First-principles data

We ran r2SCAN+rVV10 on AgC₂N₂H₄S in P-1 and found that its molar heat capacity at constant volume at 50 K is 42 J/(mol K), its molar heat capacity at constant volume at 100 K is 72 J/(mol K), its molar heat capacity at constant volume at 200 K is 102 J/(mol K), its molar heat capacity at constant volume at 298 K is 123 J/(mol K), its molar heat capacity at constant volume at 600 K is 168 J/(mol K) and its molar heat capacity at constant volume at 1000 K is 200 J/(mol K).
When (SnO₂)₀.₄₉(ZnO)₀.₄₀₆(In₂O₃)₀.₀₄₂(GeO₂)₀.₀₆₂ glass is calculated with r2SCAN+rVV10 (remark: a learned potential made the glass), the vibrational entropy at 300 K is 2.54 k_B per atom and the zero-point energy is 65.2 meV atom⁻¹.
We ran r2SCAN+rVV10 on (Ta₂O₅)₀.₂₆₂(ZrO₂)₀.₄₆₂(Y₂O₃)₀.₁₅₄(Sc₂O₃)₀.₁₂₃ glass (remark: a learned potential made the glass) and found that its vibrational entropy at 300 K is 2.37 k_B per atom and its zero-point energy is 68.4 meV atom⁻¹.
When CaMg7 in Fm-3m is calculated with r²SCAN, the energy above the hull (EAH) is 92 meV atom⁻¹, the cohesive energy is 1.71 eV/atom, the density of states at the Fermi energy is 0.55 per eV per atom, the Sommerfeld constant without mass enhancement is 10.32 mJ/(mol K²) and the density ρ is 1.74 g/cm^3.
When Ba2AlH7 in C2/c is calculated with r²SCAN, the molar heat capacity at constant volume at 50 K is 34 J/(mol K), the molar heat capacity at constant volume at 100 K is 57 J/(mol K), the molar heat capacity at constant volume at 200 K is 87 J/(mol K), the molar heat capacity at constant volume at 298 K is 119 J/(mol K), the molar heat capacity at constant volume at 600 K is 189 J/(mol K) and the molar heat capacity at constant volume at 1000 K is 223 J/(mol K).
We ran r²SCAN on Cu₃Mn in Pm-3m and found that its phonon contribution to the entropy (T = 50 K) is 10.0 J/(mol K), its phonon contribution to the entropy (T = 100 K) is 40.8 J/(mol K), its phonon contribution to the entropy (T = 200 K) is 94.8 J/(mol K), its phonon contribution to the entropy (T = 298 K) is 131.2 J/(mol K), its phonon contribution to the entropy (T = 600 K) is 198.8 J/(mol K) and its phonon contribution to the entropy (T = 1000 K) is 249.2 J/(mol K).
We ran PBEsol+DMFT on Au₂LuRh in P4/mmm and found that its Sommerfeld parameter γ is 1.256 mJ/(mol K²).
When BiPd₂Y in Pmmn is calculated with r²SCAN, the energy above the hull (EAH) is 99 meV atom⁻¹, the cohesive energy is 4.42 eV/atom, the density of states at the Fermi energy is 0.18 per eV per atom, the Sommerfeld constant without mass enhancement is 1.68 mJ/(mol K²), the density ρ is 10.36 g/cm^3 and the formation energy with SOC is -0.731 eV/atom.
When Mg4TeSe3 in R3m is calculated with r2SCAN+rVV10, the molar heat capacity at constant volume at 50 K is 60.8 J/(mol K), the molar heat capacity at constant volume at 100 K is 116.8 J/(mol K), the molar heat capacity at constant volume at 200 K is 168.8 J/(mol K), the molar heat capacity at constant volume at 298 K is 184.0 J/(mol K), the molar heat capacity at constant volume at 600 K is 195.2 J/(mol K) and the molar heat capacity at constant volume at 1000 K is 198.4 J/(mol K).
We ran r²SCAN on TiAu9 in C2/m and found that its energy above the hull (EAH) is 19 meV atom⁻¹, its cohesive energy is 3.68 eV/atom, its density of states at the Fermi energy is 0.42 per eV per atom, its Sommerfeld constant without mass enhancement is 9.9 mJ/(mol K²), its density ρ is 17.47 g/cm^3 and its formation energy with SOC is -0.145 eV/atom.
We ran r²SCAN on MnPt₁₄W in P4/mmm and found that its energy above the hull (EAH) is 22 meV atom⁻¹, its cohesive energy is 5.90 eV/atom, its density of states at the Fermi energy is 0.98 per eV per atom, its Sommerfeld constant without mass enhancement is 36.8 mJ/(mol K²), its density ρ is 20.28 g/cm^3 and its formation energy with SOC is -0.215 eV/atom.
We ran r²SCAN on Ge₂In₃IrSr₃ in P-62m and found that its energy above the hull (EAH) is 94 meV atom⁻¹, its cohesive energy is 3.63 eV/atom, its density of states at the Fermi energy is 0.70 per eV per atom, its Sommerfeld constant without mass enhancement is 14.85 mJ/(mol K²), its density ρ is 6.95 g/cm^3 and its formation energy with SOC is -0.575 eV/atom.